According to DFT (r2SCAN), La2Pt5B (I4mm, #107) has a zz component of the La electric-field-gradient tensor in its principal axis system of 19.1 ×10²¹ V/m², a (V_xx − V_yy)/V_zz at the La site of 0.25, a La NQCC (absolute value) of 95.1 MHz, a highest ν_NQR(La) of 20.2 MHz and a (V_xx − V_yy)/V_zz at the B site of 0.00.
At the r2SCAN+rVV10 level, Ca5LaTe6 (C2/m) shows a band center ε_5p − E_F of occupied Te states of -3.86 eV.